Computed values

Within r2SCAN+U, Y2CrVO8 [F222] is found to have an electrons per atom (filled shells, Y 4d) of 1.1, a band centre from the valence band top (filled shells, Y 4d) of -4.58 eV, an electrons per atom (filled shells, Cr 3d) of 3.9, a band centre from the valence band top (filled shells, Cr 3d) of -4.95 eV, an electrons per atom (filled shells, V 3d) of 2.9 and a band centre from the valence band top (filled shells, V 3d) of -5.01 eV. Within Stillinger-Weber (force field), Cd<sub>3</sub>HgZn<sub>3</sub>Te<sub>7</sub> [R3m] (remark: without LO-TO splitting) is found to have a top optical phonon of 267 cm-1. CoZn [Pmma] was studied in r2SCAN, where its width of hyperbolic range equals 0.00 eV and its mean interband ε2 from 800 to 2500 nm equals 49. ordered Hf<sub>1.5</sub>Zr<sub>1.5</sub>Fe<sub>4</sub>In [Cm] was studied in HSE06, where its calculated band gap equals 0.00 eV.